r2SCAN predicts that Y$_2$Ir$_2$Ag (#71) has an ε$_2$ at 3 eV excluding the intraband (Drude) term of 17 and an ε$_2$ at 5 eV excluding the intraband (Drude) term of 7.0.

PBEsol predicts that Sn$_3$Si$_7$ (#119) (uniaxial strain ε = +3% along [110]) has an E$_{strained}$ − E$_{unstrained}$ of 5.703 meV/atom and a uniaxial tensile stress (negative in compression) of 2.619 GPa.

r2SCAN+rVV10 with HSE06 band edges gives a Mg$_3$Sb$_2$(0001)/cubic C(111) stack a valence-band edge of the film above that of the substrate of 0.34 eV and a conduction-band edge of the film above that of the substrate of -4.45 eV.

mBJ predicts that orthorhombic MgSiN2 (Pna21) (+1.6% uniaxial strain along [001]) has an average electron effective mass of 0.39 m_e.

HSE06 predicts that Ni$_4$SnSiO$_8$ (#216) (P = 2 GPa) has a mean atomic volume of 10.1 Å^3/atom.

vdW-DF2 predicts that ScIrGa$_2$ (#63) (uniaxial strain ε = -3% along [010]) (remark: doubtful: it relaxed to a cell whose proportions differ from the given one's by over 8%) has a mean atomic volume of 18.5 Å^3/atom.

r2SCAN gives La$_2$ZrPt$_3$Ge$_4$ (#115) an average La Bader charge of 1.62 e, an average Zr Bader charge of 1.50 e, an average Pt Bader charge of -1.32 e and an average Ge Bader charge of -0.19 e.

HSE06 predicts that CuAlGeSiP$_4$ (#82) has a calculated direct gap E$_g$^dir of 1.27 eV and a calculated E$_g$ (with SOC) of 1.08 eV.